Simulation summary

Task: estimate the r²SCAN+D3(BJ) result for Au2P2TeSe3 (space group P1).
Answer: volume of the unit cell 196.6 Å³, number of formula units Z 1 and volume per atom 24.58 Å³